Calculated properties

According to HSE06, CdZn2STe2 (I-4m2) (+1.5% uniaxial strain along [001]) has a mean strain normal to the load axis of -0.550 %.